{"formula": "lithium zinc thiophosphate", "sg": "I4̄, no. 82", "xc": "derived from AMSET without the carriers' screening of phonons (r2SCAN's bands fitted to HSE06's, with spin-orbit coupling), and from the phonons' Boltzmann equation (r2SCAN+rVV10)", "dimensionless figure of merit at 900 K, optimized over hole concentration, with the phonon thermal conductivity scaled from 300 K": 0.227}
{"formula": "Y₃AgCuAuTe₆", "sg": "Cm, no. 8", "xc": "derived from AMSET without the carriers' screening of phonons (r2SCAN's bands fitted to HSE06's, with spin-orbit coupling), and from the phonons' Boltzmann equation (r2SCAN)", "dimensionless figure of merit at 900 K, optimized over hole concentration, with the phonon thermal conductivity scaled from 300 K": 0.92}